Calculated properties

Within HSE06 with spin-orbit coupling where it matters, at 300 K, Pd2La2O5 (space group P4_2/m) (carriers: holes) is found to have a HSE06 hole DOS mass of 7.07 mₑ.